Computed values

Calculations on KYO2 in R-3m with MACE-MPA-0 (machine-learned potential) yield a conventional cell volume (hexagonal axes) of 199.6 Å³ and a number of atoms in the cell of 12.

With PBE+SOC, we obtain for Sn2GePb in P3m1 a cell volume (Z = 2) of 284.5 Å³ and a volume per atom of 35.56 Å³.

With optB88-vdW, we obtain for monoclinic Ta2W2S5Se3 in Cm a volume of the unit cell of 488.0 Å³ and a number of formula units Z of 2.

Calculations on tetragonal CuNiPd2Te2 in P-4m2 with r²SCAN yield a unit cell volume (6 atoms) of 103.6 Å³.

With r2SCAN+rVV10, we obtain for rhombohedral ZnIn2S4 in R3m a volume of the unit cell (hexagonal axes, Z = 6) of 953.4 Å³ and a volume per atom of 22.70 Å³.

With PET-OMat-S+D3(BJ) (machine-learned potential), we obtain for tetragonal ZnIn2SnN4 in I-4 a unit-cell volume of 234.6 Å³ and a number of formula units Z of 2.

With AM05, we obtain for orthorhombic NaLi2F3 in Immm a unit cell volume of 123.1 Å³, a number of atoms in the cell of 12 and a volume per atom of 10.26 Å³.

With vdW-DF-cx, we obtain for orthorhombic ZrRhPdAu in Pmmm a unit-cell volume (4 atoms) of 64.35 Å³.

Calculations on KRbLaYTe4 in P2/m with SOGGA yield a unit-cell volume (8 atoms) of 293.2 Å³.

Calculations on rhombohedral BeCrN2 in R3m with GGA-PBEsol yield a cell volume (hexagonal axes, 12 atoms) of 89.88 Å³ and a volume per atom of 7.490 Å³.

With MACE-MPA-0 (machine-learned potential), we obtain for Nb2CGa MAX phase in P63/mmc a volume of the conventional unit cell (Z = 2) of 118.2 Å³.

With r²SCAN, we obtain for AgCuGa2Te3Se in P1 a unit cell volume of 219.9 Å³ and a number of formula units Z of 1.

Calculations on tetragonal Mo4IrRhCo2 in P4/mmm with r²SCAN yield a unit cell volume (Z = 1) of 109.6 Å³ and a volume per atom of 13.70 Å³.

Calculations on orthorhombic HfTaB3 in Cmcm with r²SCAN yield a conventional cell volume (Z = 4) of 208.0 Å³ and a volume per atom of 10.40 Å³.

With SevenNet-0 (machine-learned potential), we obtain for orthorhombic PdNiPtSi2 in Pmc21 (remark: doubtful: it relaxed to a cell whose proportions differ from the given one's by over 8%) a unit cell volume of 135.3 Å³ and a number of formula units Z of 2.

With rVV10, we obtain for trigonal NbWTa2S3Te3Se2 in P3m1 a unit-cell volume (Z = 1) of 279.4 Å³ and a volume per atom of 23.29 Å³.